Computed values

Sc3Pt4In4 [Immm, orthorhombic] by r2SCAN -> spectral width of the hyperbolic regime 0.00 eV, average interband ε₂ between 800 and 2500 nm 47
ScMgZn11 [C2/m, monoclinic] by r2SCAN -> spectral width of the hyperbolic regime 0.00 eV, average interband ε₂ between 800 and 2500 nm 51
VCoNi2 [P4/mmm, tetragonal] by r2SCAN -> spectral width of the hyperbolic regime 0.00 eV, average interband ε₂ between 800 and 2500 nm 52
BaMgAu2 [R-3m, rhombohedral] by r2SCAN -> spectral width of the hyperbolic regime 0.00 eV, average interband ε₂ between 800 and 2500 nm 24